When Hf1 Mo2 O5 [Cmcm, orthorhombic] is calculated with r²SCAN+U, the total magnetic moment is 0.00 μB per formula unit. We ran HSE06 on GaCr3O6 [Pna21] and found that its total spin moment is 0.00 μB/formula unit. We ran HSE06 on Ag1 N2 P1 [I-42d, tetragonal] and found that its total spin moment is 0.00 μB per formula unit. We ran MN15-L on O3 V1 [P6322, hexagonal] (remark: another spin order may be lower) and found that its magnetic moment is 1.0 μB/formula unit. We ran HSE06 on double perovskite Ba2NiMoO6 [Fm-3m] and found that its magnetic moment is 0.00 μB/formula unit. We ran r2SCAN on MnAlSi [P4/nmm] and found that its magnetic moment is 2.14 μB per formula unit. When tetragonal Fe2B [I4/mcm] is calculated with optB86b-vdW, the total spin moment is 3.32 μB per formula unit. When Np1 S2 [P4/nmm, tetragonal] is calculated with AM05 (remark: another spin order may be lower), the net magnetic moment is 3.5 μB per formula unit.